Ba$_3$CaRhO$_6$ (barium calcium rhodium oxide) [R-3c]; r2SCAN; rms displacement at 298 K (O, c): 0.082 Å; rms displacement at 298 K (O, perpendicular to c): 0.089 Å
aluminium iodate [P6$_3$]; r2SCAN; rms displacement at 298 K (Al, c): 0.092 Å; rms displacement at 298 K (Al, perpendicular to c): 0.080 Å; rms displacement at 298 K (I, c): 0.090 Å; rms displacement at 298 K (I, perpendicular to c): 0.084 Å; rms displacement at 298 K (O, c): 0.118 Å; rms displacement at 298 K (O, perpendicular to c): 0.104 Å
BaYGe$_4$N$_7$ [P6$_3$mc]; r2SCAN; rms displacement at 298 K (Ba, c): 0.084 Å; rms displacement at 298 K (Ba, perpendicular to c): 0.086 Å; rms displacement at 298 K (Y, c): 0.060 Å; rms displacement at 298 K (Y, perpendicular to c): 0.062 Å; rms displacement at 298 K (Ge, c): 0.058 Å; rms displacement at 298 K (Ge, perpendicular to c): 0.058 Å
CsAuS (cesium gold sulfide) [Cmcm]; r2SCAN+rVV10; rms displacement at 298 K (Cs, a): 0.190 Å; rms displacement at 298 K (Cs, b): 0.158 Å; rms displacement at 298 K (Cs, c): 0.174 Å; rms displacement at 298 K (Au, a): 0.170 Å; rms displacement at 298 K (Au, b): 0.151 Å; rms displacement at 298 K (Au, c): 0.157 Å